Calculations on monoclinic ReCsBr6 (C2/c, monoclinic) with r2SCAN+rVV10 yield a mean Bader charge on cesium atoms of 0.85 e, a mean Bader charge on rhenium atoms of 1.57 e and a mean Bader charge on bromine atoms of -0.40 e.